DFT results

When Co2PtNiN [P4/mmm, tetragonal] (at 10 GPa) is calculated with r2SCAN, the polycrystalline transverse sound velocity is 2.917 km s⁻¹ and the Debye characteristic temperature from elastic data is 445.8 K.
We ran MACE-MPA-0 (machine-learned potential) on Ca2MgY3Te3Se3 [Cm] and found that its polycrystalline transverse sound velocity is 2.290 km s⁻¹ and its Debye characteristic temperature from elastic data is 252.9 K.
We ran PET-OMAD-S (machine-learned potential) on ordered AgAlSe$_{1.5}$S$_{0.5}$ [C2] and found that its polycrystalline transverse sound velocity is 1.798 km s⁻¹ and its Debye characteristic temperature from elastic data is 210.7 K.
We ran PET-OMat-S (machine-learned potential) on AgBeCuSnTe$_{4}$ [I$\bar{4}$] and found that its polycrystalline transverse sound velocity is 1.686 km s⁻¹ and its Debye characteristic temperature from elastic data is 183.0 K.
We ran PBEsol on LaAuS2 [C2/m] and found that its polycrystalline transverse sound velocity is 1.289 km s⁻¹ and its Debye characteristic temperature from elastic data is 144.3 K.
When Y2SiGeO7 [P21/m] is calculated with MACE-MPA-0 (machine-learned potential), the polycrystalline transverse sound velocity is 3.534 km s⁻¹ and the Debye characteristic temperature from elastic data is 489.0 K.
We ran PBEsol on Cd$_{5}$S$_{4}$Se$_{2}$Zn [Pmm2] and found that its polycrystalline transverse sound velocity is 1.910 km s⁻¹ and its Debye characteristic temperature from elastic data is 219.6 K.
When β-tungsten monoboride is calculated with r2SCAN, the polycrystalline transverse sound velocity is 3.657 km s⁻¹ and the Debye characteristic temperature from elastic data is 554.7 K. In the lab, WB (I41/amd) shows a Debye temperature of 391 K (calorimetric, low-temperature specific heat).
When Ca$_{4}$Ga$_{4}$O$_{13}$Sc$_{2}$ [I$\bar{4}$2m] is calculated with SevenNet-l3i5 (machine-learned potential), the polycrystalline transverse sound velocity is 2.714 km s⁻¹ and the Debye characteristic temperature from elastic data is 354.1 K.
When Sr4SeTe3 [Cmmm] is calculated with r2SCAN, the polycrystalline transverse sound velocity is 2.263 km s⁻¹ and the Debye characteristic temperature from elastic data is 226.0 K.
We ran PBEsol on Mg2Zn3O5 [Imm2] and found that its polycrystalline transverse sound velocity is 3.024 km s⁻¹ and its Debye characteristic temperature from elastic data is 444.9 K.
We ran PBEsol on ordered HgSn$_{0.5}$Ge$_{0.5}$AsP [C2] and found that its polycrystalline transverse sound velocity is 2.089 km s⁻¹ and its Debye characteristic temperature from elastic data is 237.6 K.
When N$_{6}$Nb$_{5}$Ta [P$\bar{6}$2m] is calculated with PET-OMat-S (machine-learned potential), the polycrystalline transverse sound velocity is 4.371 km s⁻¹ and the Debye characteristic temperature from elastic data is 653.3 K.
When GaMn$_{6}$Pb$_{5}$Zr [P$\bar{6}$m2] is calculated with PBEsol (remark: not the ground state), the polycrystalline transverse sound velocity is 2.364 km s⁻¹ and the Debye characteristic temperature from elastic data is 301.7 K.
We ran EAM (force field) on Co$_{6}$NiPt$_{2}$Ti$_{3}$ [C2/m] (remark: doubtful: it relaxed to a cell whose proportions differ from the given one's by over 8%) and found that its polycrystalline transverse sound velocity is 2.365 km s⁻¹ and its Debye characteristic temperature from elastic data is 336.2 K.